DFT results

We ran HSE06 on ScCu₄P₂ (112̄0) (R3̄m, #166) (3.9 Å thick) and found that its calculated electronic band gap is 0.00 eV. We ran TM on W₃MoCu₂Al₁₀ (P4/mmm, #123) (biaxially strained by +0.5% in the (001) plane) and found that its calculated electronic band gap is 0.00 eV. We ran LDA on InGa₂BP₄ (Pm, #6) and found that its calculated electronic band gap is 0.50 eV. We ran HSE06 on Fe₂VSe₃ (P2₁/m, #11) and found that its calculated electronic band gap is 0.55 eV.